Compound; Space group; System; Method; Remark; Result
Al7GaN8; No. 8; vacant Al site, site multiplicity 4, Wyckoff letter b, coordinates 0.33, 0.25, 0.17; r2SCAN with HSE06 band edges; further charges may be stable; "no-phonon line energy for electron trapping by the defect in charge state -2 2.02 eV; E_rel (e⁻ capture at q = -2) 0.70 eV; mean phonon energy of the q → q − 1 electron-capture transition with q = -2 80 meV; S (Huang–Rhys, lower bound) for e⁻ capture at q = -2 8.8; classical energy barrier to non-radiative electron capture by the defect in charge state -2 0.62 eV; luminescence band maximum for radiative capture of an electron by the defect with charge -2 1.32 eV"
TaSe3; P21/m; at 600 K; r2SCAN+rVV10; -; "phonon frequency below which 50% of the heat is carried for a grain size of 100 nm 51 cm-1; phonon frequency below which 90% of the heat is carried for a grain size of 100 nm 150 cm-1"
Mn3SbTe3; No. 176; -; r2SCAN+rVV10; -; "Mn 3d partial density of states at the Fermi level per eV per Mn atom 0.25; Sb 5s partial density of states at the Fermi level per eV per Sb atom 0.005; Sb 5p partial density of states at the Fermi level per eV per Sb atom 0.76; Te 5s partial density of states at the Fermi level per eV per Te atom 0.013; Te 5p partial density of states at the Fermi level per eV per Te atom 0.20"
HI3; No. 11; -; rev-vdW-DF2; -; "strong-absorption onset (α = 10 μm⁻¹) 1.677 eV; power reflection coefficient at 589 nm 30.23 %; index of refraction n for 589 nm light 2.869; optical constant k at λ = 589 nm 1.216; index of refraction n for 193 nm light 2.198; optical constant k at λ = 193 nm 0.680"
Hg2PbTe4Zn; No. 82; -; HSE; -; "theoretical lowest direct bandgap 1.593 eV; hole conductivity effective mass (directional harmonic mean) 0.696 m_0"
BaSnF4; P4/nmm; holes; r2SCAN with spin–orbit coupling; -; "Seebeck coefficient (1e+18 cm⁻³ doping, 600 K) 795 uV/K; Seebeck coefficient (1e+19 cm⁻³ doping, 600 K) 597 uV/K; Seebeck coefficient (1e+20 cm⁻³ doping, 600 K) 398 uV/K; Seebeck coefficient (1e+21 cm⁻³ doping, 600 K) 200 uV/K"
CsCl-type HfRh; -; -; LDA; -; "mean density of states in a window of roughly ±0.2 eV centred on E_F 0.879 states/eV per atom; Fermi-surface average of v_F 5.781 10⁵ m/s"
Bi3Mn4NO15; No. 149; -; r2SCAN+U+rVV10; -; Mn spin moment magnitude (with SOC) 2.54 μ_B
rhombohedral Al2O3(0001)/cubic InP(111)B heterointerface; -; -; r2SCAN+rVV10 with HSE06 band edges; -; "valence-band edge of Al2O3 above that of InP -2.47 eV; conduction-band edge of Al2O3 above that of InP 4.35 eV"
Ca2Ge3MnNi4; No. 115; -; r²SCAN; -; "mean Ca Bader volume 12.9 Å³; mean Mn Bader volume 14.0 Å³; mean Ni Bader volume 15.9 Å³; mean Ge Bader volume 19.3 Å³"
Cl8PbPuTl2; No. 10; -; r2SCAN+rVV10; -; "effective mass of electrons in the layer plane 34 m_0; m_e* (DOS) 9.3 m_0; 300 K effective density of conduction-band states N_C 7.2e+20 per cm³; ΔE to next CB (same spin) 0.20 eV; energy separation to the opposite-spin conduction band minimum 1.09 eV; hole eff. mass 1.8 m_0"
Zr4CuP5; P2/m; -; r²SCAN; -; magnetic moment per atom 0.00 μB/atom
AuLaSn; No. 186; -; r²SCAN; -; "width of the hyperbolic energy window 0.00 eV; C* 8.8; CIELAB L* 79; a* 8; b* (yellowness/blueness) 4; total solar absorptance of a smooth, flat surface 45 %"
CaLa2O6Ti; No. 148; -; r²SCAN; -; "Pugh's ratio B/G 2.59; v_l 5.92 km/s; v_t 2.99 km/s; v_m 3.35 km/s; Debye characteristic temperature 418 K; minimal lattice thermal conductivity (k_min) 1.2 W/(m K)"
Ge3Sn5; Fmm2; -; r²SCAN; -; mean density of states in a window of roughly ±0.2 eV centred on E_F 0.050 states/eV per atom
LaPaRb2Se4; No. 10; -; r2SCAN+rVV10; -; "Drude plasma energy ħΩ_p 0.72 eV; square root of the mean-square Fermi velocity 1.33 ×10⁵ m/s; resistivity–mean free path product (ρλ) 149 ×10⁻¹⁶ Ω m²; lowest free-carrier plasma energy 0.35 eV; maximum plasma energy ħω_p 0.87 eV; ρλ product along the best axis 106 ×10⁻¹⁶ Ω m²"
GeLuNi; No. 62; -; r²SCAN; -; "ratio of absorption cross-section to particle volume for a small sphere suspended in water at wavelengths of 400 to 700 nm 16 μm²/μm³; ratio of absorption cross-section to particle volume for a small sphere suspended in water at wavelengths of 700 to 1350 nm 7.1 μm²/μm³"
CsNaO4Os; No. 82; -; MACE-MPA-0 (machine-learned potential); -; frequency of the lowest Γ-point optical mode (negative values denote imaginary frequencies) 65.06 cm-1
CaLaSn2; No. 38; -; r²SCAN; -; "ω_p (E ∥ a) 3.5 eV; plasma energy ħω_p in the b direction 1.5 eV; Drude plasma energy ħω_p in the c direction 2.0 eV"
Al4La2Pt3Sc; No. 115; -; r²SCAN; -; "interband imaginary permittivity ε″ at 3 eV 9.5; interband imaginary permittivity ε″ at 5 eV 6.4"
HfSiTi; No. 46; -; r²SCAN; -; frequency of the lowest Γ-point optical mode (negative values denote imaginary frequencies) 121.5 cm-1
V2TiWS8; Pmm2; -; rVV10; -; frequency of the lowest Γ-point optical mode (negative values denote imaginary frequencies) 25.03 cm-1
LiTaO3; Pnma; interstitial Li; r2SCAN with HSE06 band edges; -; "transition level ε(+1/0) measured from the VBM 4.23 eV; transition level ε(+1/0) measured down from the CBM 0.01 eV"
MnNiTa4; No. 97; -; r²SCAN; -; "Mn NQCC (absolute value) 1.84 MHz; highest pure quadrupole resonance frequency of manganese 0.552 MHz; nickel electric field gradient (V_zz) 1.42 ×10²¹ V/m²; η of the EFG at Ni 0.00; Ni NQCC (absolute value) 5.56 MHz; highest pure quadrupole resonance frequency of nickel 2.78 MHz"